Simulation summary

optB86b-vdW gives rhombohedral ScSbSi2Te6 (R3, #146) an enthalpy of formation of -0.39 eV/atom.
r2SCAN gives tetragonal Sr4CuZnW2O12 (P4/m, #83) an enthalpy of formation of -2.60 eV/atom.
HSE06 predicts that orthorhombic TlAuSe (Cmcm, #63) has an enthalpy of formation of -0.29 eV/atom.
PBE gives cubic Gd4Mg3Au9 (Pm-3m, #221) an enthalpy of formation of -0.73 eV/atom.
PBEsol predicts that tetragonal InAl2Sb2As (I-4m2, #119) has an enthalpy of formation of -0.16 eV/atom.
PBE predicts that tetragonal Ba2TiMoO6 (P4/mmm, #123) has an enthalpy of formation of -2.74 eV/atom.
LDA gives Co2IrGa2 (P2/m) an enthalpy of formation of -0.24 eV/atom.
PBE predicts that tetragonal Gd4ZnAl (I422, #97) has an enthalpy of formation of -0.20 eV/atom.